r²SCAN+U run on Tl3Mn2VF9 [P-3m1] finished: NN V–F separation = 2.10 Å, NN Mn–F separation = 2.12 Å, NN Tl–F separation = 2.97 Å
HSE06 run on Y2TeS2 [P-3m1] finished: calculated E_g^dir = 2.87 eV, calculated E_g (with SOC) = 2.32 eV, calculated minimum direct band gap with spin-orbit coupling = 2.76 eV